Calculated properties

V4Mn5Ru (space group P4/mmm, No. 123) by DFT (r2SCAN) => mean imaginary part of the interband dielectric function from 800 to 2500 nm 28